Simulation summary

Compound, Symmetry, Method, Calculated smallest direct gap [eV], observed
zinc-blende aluminium arsenide, F-43m, RS-DDH, 2.800, smallest direct gap 3.0 eV (298 K)